First-principles data

MgRbAsCl6 (P312) | r²SCAN+rVV10 | nearest-neighbour bond length d(As–Cl) 2.50 Å | nearest-neighbour bond length d(Mg–Cl) 2.50 Å | nearest-neighbour bond length d(Rb–Cl) 3.23 Å
Ra5GeBr5 (C2/m) | r²SCAN+rVV10 | nearest-neighbour bond length d(Ra–Ge) 3.29 Å | nearest-neighbour bond length d(Ra–Br) 3.38 Å
InAgCu (Pnma) | r2SCAN | nearest-neighbour bond length d(Cu–In) 2.65 Å | nearest-neighbour bond length d(Cu–Ag) 2.76 Å
Bi5Au2Sr4 (P2/m) | r²SCAN+rVV10 | nearest-neighbour spacing d(Au–Au) 2.78 Å | nearest-neighbour bond length d(Au–Bi) 2.96 Å | nearest-neighbour bond length d(Sr–Au) 3.22 Å | nearest-neighbour spacing d(Bi–Bi) 3.29 Å | nearest-neighbour bond length d(Sr–Bi) 3.43 Å
Li2Cr5P4O16 (P-1) | r²SCAN+U | nearest-neighbour bond length d(P–O) 1.51 Å | nearest-neighbour bond length d(Li–O) 1.94 Å | nearest-neighbour bond length d(Cr–O) 2.00 Å
Pt9PdSb2 (P4/mmm) | r2SCAN | nearest-neighbour bond length d(Pt–Sb) 2.74 Å | nearest-neighbour spacing d(Pt–Pt) 2.80 Å | nearest-neighbour bond length d(Pd–Pt) 2.81 Å
Ir2LaSi2 (I4/mmm) | r2SCAN | nearest-neighbour bond length d(Ir–Si) 2.41 Å | nearest-neighbour bond length d(La–Si) 3.21 Å
NiCu2Ba2F12 (P-1) | r²SCAN+U | nearest-neighbour bond length d(Cu–F) 1.86 Å | nearest-neighbour bond length d(Ni–F) 1.92 Å | nearest-neighbour bond length d(Ba–F) 2.67 Å
Sn5In2 (Immm) | r2SCAN | nearest-neighbour bond length d(In–Sn) 3.11 Å | nearest-neighbour spacing d(Sn–Sn) 3.18 Å
Ni4VZr2As4 (Pm) | r2SCAN | nearest-neighbour bond length d(Ni–As) 2.34 Å | nearest-neighbour bond length d(V–As) 2.47 Å | nearest-neighbour bond length d(Zr–Ni) 2.70 Å
Al2Au2Ba (C2/c) | r2SCAN | nearest-neighbour bond length d(Au–Al) 2.50 Å | nearest-neighbour bond length d(Ba–Au) 3.44 Å
GaBa2TeS5 (Cmc21) | r²SCAN+rVV10 | nearest-neighbour bond length d(Ga–S) 2.25 Å | nearest-neighbour bond length d(Te–S) 2.43 Å | nearest-neighbour bond length d(Ba–S) 3.10 Å
LaNi3Ga (Imma) | r2SCAN | nearest-neighbour spacing d(Ni–Ni) 2.37 Å | nearest-neighbour bond length d(Ni–Ga) 2.38 Å | nearest-neighbour bond length d(La–Ni) 3.04 Å
U3PtCs2O12 (R-3m) | r2SCAN | nearest-neighbour bond length d(Pt–O) 1.98 Å | nearest-neighbour bond length d(U–O) 2.00 Å | nearest-neighbour bond length d(Cs–O) 3.36 Å
Sn3RuLa (Pm-3n) | r2SCAN | nearest-neighbour bond length d(Ru–Sn) 2.70 Å | nearest-neighbour bond length d(La–Sn) 3.42 Å
TiTaB4 (I-4m2) | r2SCAN | nearest-neighbour spacing d(B–B) 1.74 Å | nearest-neighbour bond length d(Ti–B) 2.36 Å | nearest-neighbour bond length d(Ta–B) 2.38 Å
C14H17N3O4 (P-1) | r²SCAN+rVV10 | nearest-neighbour bond length d(H–O) 0.97 Å | nearest-neighbour bond length d(H–N) 1.03 Å | nearest-neighbour bond length d(C–H) 1.08 Å | nearest-neighbour bond length d(C–O) 1.24 Å | nearest-neighbour bond length d(C–N) 1.29 Å | nearest-neighbour spacing d(C–C) 1.38 Å
LaNiPt3B (P6/mmm) | r2SCAN | nearest-neighbour bond length d(Pt–B) 2.22 Å | nearest-neighbour bond length d(Ni–Pt) 2.63 Å | nearest-neighbour bond length d(La–Ni) 3.15 Å | nearest-neighbour bond length d(La–Pt) 3.15 Å
Rb3Mg2PuBr9 (P-3m1) | r²SCAN+rVV10 | nearest-neighbour bond length d(Mg–Br) 2.63 Å | nearest-neighbour bond length d(Pu–Br) 2.91 Å | nearest-neighbour bond length d(Rb–Br) 3.78 Å
tetragonal ErSi2 | r2SCAN | nearest-neighbour spacing d(Si–Si) 2.34 Å | nearest-neighbour bond length d(Er–Si) 3.00 Å
C7H6N4S3 (P21) | r²SCAN+rVV10 | nearest-neighbour bond length d(C–H) 1.09 Å | nearest-neighbour bond length d(C–N) 1.30 Å | nearest-neighbour spacing d(N–N) 1.35 Å | nearest-neighbour spacing d(C–C) 1.39 Å | nearest-neighbour bond length d(N–S) 1.64 Å | nearest-neighbour bond length d(C–S) 1.73 Å
ScK2P2S7 (P-1) | r²SCAN+rVV10 | nearest-neighbour bond length d(P–S) 1.99 Å | nearest-neighbour bond length d(Sc–S) 2.59 Å | nearest-neighbour bond length d(K–S) 3.08 Å
SrSiP2O8 (C2/m) | r2SCAN | nearest-neighbour bond length d(P–O) 1.51 Å | nearest-neighbour bond length d(Si–O) 1.72 Å | nearest-neighbour bond length d(Sr–O) 2.60 Å
Al3PdY2 (P63/mmc) | r2SCAN | nearest-neighbour bond length d(Pd–Al) 2.72 Å | nearest-neighbour bond length d(Y–Al) 3.21 Å
Rh2SrGeAs (I4mm) | r2SCAN | nearest-neighbour bond length d(Rh–Ge) 2.44 Å | nearest-neighbour bond length d(Rh–As) 2.47 Å | nearest-neighbour bond length d(Sr–As) 3.27 Å
C16H22O2 (P-1) | r²SCAN+rVV10 | nearest-neighbour bond length d(H–O) 0.98 Å | nearest-neighbour bond length d(C–H) 1.09 Å | nearest-neighbour spacing d(C–C) 1.39 Å | nearest-neighbour bond length d(C–O) 1.42 Å
Ca3ZnAl3Ge2 (P-62m) | r2SCAN | nearest-neighbour bond length d(Al–Ge) 2.74 Å | nearest-neighbour bond length d(Zn–Al) 2.75 Å | nearest-neighbour bond length d(Ca–Zn) 2.95 Å
CuBF5 (P4/n) | r2SCAN | nearest-neighbour bond length d(B–F) 1.40 Å | nearest-neighbour bond length d(Cu–F) 1.87 Å
CuRh4La2P3 (P-4m2) | r2SCAN | nearest-neighbour bond length d(Rh–P) 2.33 Å | nearest-neighbour bond length d(Rh–Cu) 2.43 Å | nearest-neighbour bond length d(La–Rh) 3.13 Å
C19H14Cl2O2 (P-1) | r²SCAN+rVV10 | nearest-neighbour bond length d(C–H) 1.07 Å | nearest-neighbour spacing d(C–C) 1.20 Å | nearest-neighbour bond length d(C–O) 1.36 Å | nearest-neighbour bond length d(C–Cl) 1.74 Å
tremolite (Ca2Mg5Si8O24H2) | r2SCAN | nearest-neighbour bond length d(H–O) 0.96 Å | nearest-neighbour bond length d(Si–O) 1.59 Å | nearest-neighbour bond length d(Mg–O) 2.02 Å | nearest-neighbour bond length d(Ca–O) 2.32 Å
Pd6Mg5As (Cmmm) | r2SCAN | nearest-neighbour bond length d(Pd–As) 2.67 Å | nearest-neighbour bond length d(Mg–Pd) 2.71 Å